Within r2SCAN meta-GGA, intermetallic CsPt<sub>3</sub>Tl in Pmmn, orthorhombic is found to have a density of 11.45 g/cm³, a cohesive energy of 4.09 eV/atom and a states at Fermi level of 0.57 per eV per atom.
intermetallic KBaBi in P-62m, hexagonal was studied in r2SCAN+rVV10, where its density equals 4.82 g/cm³, its energy above competing phases equals 92 meV/atom and its cohesive energy equals 2.75 eV/atom.
Within DFT (PBE), C15 HfZn2 in Fd-3m is found to have a density of 10.35 g/cm³, an energy above competing phases of 15 meV/atom, a cohesive energy of 3.09 eV/atom and a states at Fermi level of 0.77 per eV per atom.
the lutetium iridium telluride Lu<sub>7</sub>Ir<sub>2</sub>Te<sub>2</sub> in Imm2, orthorhombic was studied in r2SCAN meta-GGA, where its density equals 11.27 g/cm³, its cohesive energy equals 5.47 eV/atom and its states at Fermi level equals 0.48 per eV per atom.
intermetallic Sr<sub>2</sub>Pt in Pa-3, cubic was studied in DFT (PBE), where its density equals 5.79 g/cm³, its energy above competing phases equals 28 meV/atom, its cohesive energy equals 3.56 eV/atom and its states at Fermi level equals 0.35 per eV per atom.
Mg2Al2SbN5 in Pna21 was studied in r2SCAN+rVV10, where its density equals 4.06 g/cm³, its energy above competing phases equals 31 meV/atom and its cohesive energy equals 4.79 eV/atom.
Within r2SCAN meta-GGA, intermetallic HfPdZn in P-62m, hexagonal is found to have a density of 11.51 g/cm³, a cohesive energy of 4.54 eV/atom and a states at Fermi level of 0.54 per eV per atom.
the manganese vanadium fluoride Mn<sub>2</sub>VF<sub>6</sub> in P-31m, trigonal was studied in DFT (PBE), where its density equals 3.95 g/cm³, its energy above competing phases equals 113 meV/atom and its cohesive energy equals 4.57 eV/atom.
BaMn<sub>2</sub>OS<sub>2</sub> in P4/mmm, tetragonal was studied in r2SCAN+rVV10, where its density equals 4.80 g/cm³, its energy above competing phases equals 55 meV/atom and its cohesive energy equals 4.83 eV/atom.
Within r2SCAN meta-GGA, Pt2CuGa in P4/mmm is found to have a density of 15.54 g/cm³, a cohesive energy of 4.98 eV/atom and a states at Fermi level of 0.221 per eV per atom.
Within DFT (PBE), the sodium nickel hydride NaNiH<sub>3</sub> in Pm-3m, cubic is found to have a density of 3.57 g/cm³, an energy above competing phases of -1 meV/atom, a cohesive energy of 2.69 eV/atom and a states at Fermi level of 0.17 per eV per atom.
Na2PdTe2 in Cmc21 was studied in r2SCAN meta-GGA, where its density equals 4.92 g/cm³, its energy above competing phases equals 15 meV/atom and its cohesive energy equals 2.97 eV/atom.
NaEuAsS<sub>4</sub> in Ama2, orthorhombic was studied in r2SCAN meta-GGA, where its density equals 3.73 g/cm³, its energy above competing phases equals 14 meV/atom and its cohesive energy equals 3.69 eV/atom.
cubic cesium tin iodide was studied in r2SCAN meta-GGA, where its density equals 4.36 g/cm³, its energy above competing phases equals 14 meV/atom and its cohesive energy equals 2.60 eV/atom.
Within r2SCAN+rVV10, In<sub>2</sub>TeCl<sub>6</sub> in Fm-3m, cubic is found to have a density of 3.79 g/cm³, an energy above competing phases of 398 meV/atom and a cohesive energy of 2.64 eV/atom.
Within r2SCAN+U, the lithium magnesium fluoride Li<sub>2</sub>MgF<sub>4</sub> in Cmmm, orthorhombic is found to have a density of 2.68 g/cm³.
Within r2SCAN+rVV10, NiSb2O6 in P42/mnm is found to have a density of 6.65 g/cm³, an energy above competing phases of -129 meV/atom and a cohesive energy of 4.65 eV/atom.
the rubidium potassium magnesium phosphide RbKMg<sub>2</sub>P<sub>2</sub> in P4/nmm, tetragonal was studied in r2SCAN+rVV10, where its density equals 2.56 g/cm³, its energy above competing phases equals 0 meV/atom and its cohesive energy equals 2.88 eV/atom.
Within r2SCAN+rVV10, KAs<sub>2</sub>Te in P2<sub>1</sub>/m, monoclinic is found to have a density of 4.14 g/cm³, an energy above competing phases of -6 meV/atom and a cohesive energy of 2.91 eV/atom.
RbTlS in I-4m2 was studied in DFT (PBE), where its density equals 4.19 g/cm³, its energy above competing phases equals 79 meV/atom and its cohesive energy equals 2.60 eV/atom.
Within r2SCAN meta-GGA, UPS in P4/nmm, tetragonal is found to have a density of 8.33 g/cm³, an energy above competing phases of -77 meV/atom, a cohesive energy of 5.41 eV/atom and a states at Fermi level of 0.46 per eV per atom.
Within r2SCAN meta-GGA, the cesium manganese oxide Cs<sub>5</sub>MnO<sub>4</sub> in P-1, triclinic is found to have a density of 4.94 g/cm³ and a cohesive energy of 3.24 eV/atom.
Within rev-vdW-DF2, Bi<sub>2</sub>OS<sub>2</sub> in P4/nmm, tetragonal is found to have a density of 7.51 g/cm³ and an energy above competing phases of -7 meV/atom.
ThPI in P4/nmm, tetragonal was studied in r2SCAN+rVV10, where its density equals 7.14 g/cm³ and its cohesive energy equals 5.15 eV/atom.